Calculations on PtSi (011) [Pnma] on a Nb5Te4 (110) [I4/m] substrate with r2SCAN+rVV10 yield a work of separation of 0.975 J/m^2, a minimum distance across the interface d_min of 2.54 angstrom and a contact potential difference Φ(PtSi) − Φ(Nb5Te4) of 0.999 eV.
Calculations on SrCl2 (111) [Fm-3m] on a MoTe2 (0001) [P6_3/mmc] substrate with r2SCAN+rVV10 yield a work of separation of 0.189 J/m^2, a minimum distance across the interface d_min of 3.63 angstrom and an interfacial dipole energy of 0.0811 eV.